rhombohedral trinickel carbide, +2.4% biaxial strain in the (0001) plane by DFT-PBEsol → frequency of the lowest Γ-point optical mode (negative values denote imaginary frequencies) 126.5 1/cm